Calculated properties

crystal	space group	functional	remark	result
Tm3CS2	Immm	DFT-r2SCAN	4f moments left out	net magnetic moment 0.00 μB/formula unit
NbBr2Cl2	P-1	r²SCAN+D4	-	magnetic moment per formula unit 0.00 μB
Li2Mg2Te3	Cmcm	DFT-r2SCAN	-	total magnetic moment per formula unit 0.00 μB
NiGeO3	R-3	DFT-PBEsol	other calculations of this phase find no net moment	net moment 2.0 μB/formula unit
Cr2Ti2SrO9	Pmmn	PBE+U	another spin order may be lower	total magnetic moment per formula unit 4.00 μB
Ga3In2Na5O10	C2/m	r²SCAN+rVV10	-	total magnetic moment per formula unit 0.00 μB
V4RhCr3Ca8O24	P-1	r²SCAN+U	the magnetic order is undecided	magnetic moment per formula unit 3.00 μB
VO	I-4m2	rSCAN	-	magnetic moment 0.00 μB/formula unit
R-Nb2O5	C2/m	DFT-r2SCAN	-	magnetic moment per formula unit 0.00 μB
Ir15Mo4P	R-3m	DFT-r2SCAN	-	total magnetic moment 0.00 μB/formula unit
Zn2PbF6	P-31m	DFT-r2SCAN	-	net magnetic moment 0.00 μB/formula unit
Mo14Rb4N21	P-6	DFT-r2SCAN	-	net magnetic moment 0.00 μB per formula unit
TaCuRb2S4	F222	r²SCAN+rVV10	-	total magnetic moment per formula unit 0.00 μB
Ni3Pt4Mn	I4/mmm	DFT-r2SCAN	doubtful	total magnetic moment per formula unit 7.88 μB
Mn2P	P4/nmm	LAK	not the ground state	magnetic moment 5.29 μB per formula unit
TbS2	P4/nmm	r²SCAN+rVV10	4f moments left out	net moment 0.00 μB/formula unit
W2O2Te3Se4Cl8	Cc	r²SCAN+rVV10	-	magnetic moment per formula unit 0.00 μB
RuGaSr2O6	C2/m	DFT-r2SCAN	-	net magnetic moment 0.00 μB/formula unit
Cr2LaSiGeC	P4mm	LDA+SOC	another spin order may be lower	net magnetic moment 1.12 μB/formula unit
Y2O2Te	C2/c	DFT-r2SCAN	-	magnetic moment 0.00 μB per formula unit
W2BeO7	Pnn2	DFT-PBE	-	net magnetic moment 0.00 μB per formula unit
CdNi2B2	Cmmm	DFT-r2SCAN	-	total magnetic moment 0.00 μB/formula unit
RhNiCoV	Pmmm	DFT-r2SCAN	-	magnetic moment 0.85 μB per formula unit
Be11CN6	R3	DFT-r2SCAN	-	net magnetic moment 0.00 μB per formula unit